Crystal & Symmetry & Functional & Optical anisotropy Δn & Refractive index & experiment \\
\hline
Na5VS4Cl2 & Amm2 & r2SCAN, of the electrons alone, at long wavelengths & 0.150 & 1.863 & - \\
HgBO2 & C2 & HSE06, of the electrons alone, at long wavelengths & 0.320 & 1.761 & - \\
Li1 P1 Sr1 & P6$_3$/mmc & r2SCAN, of the electrons alone, at long wavelengths & 0.240 & 2.641 & - \\
Cl7 Ge2 Na3 & P1 & r2SCAN, of the electrons alone, at long wavelengths & 0.131 & 1.749 & - \\
strontium iodide & Fm-3m & r2SCAN, of the electrons alone & 0.000 & 1.912 & SrI2 (Pbca): refractive index = 2.05 (at 435 nm, Eu-doped scintillator, at emission maximum) \\
Cl5 Rb3 Tl2 & P4/mmm & r2SCAN, of the electrons alone, at long wavelengths & 0.080 & 1.842 & - \\
F4 I1 Tl1 & I4/mcm & HSE06, of the electrons alone, at long wavelengths & 0.088 & 1.606 & - \\
bismuth trifluoride & P6$_3$/mmc & r2SCAN, of the electrons alone, at long wavelengths & 0.032 & 1.911 & BiF3 (phase not stated): refractive index = 1.74 (at 589 nm) \\